1. Cd3ZnS2Te2 (space group P3m1): r2SCAN lowest zone-centre optic mode frequency (negative when imaginary) 24.13 cm-1